the bands' velocities (r2SCAN, with PBEsol's spin-orbit correction) predicts that Hf₂In₅ (#127) has a plasma frequency (r2SCAN, with any SOC correction) of 3.30 eV.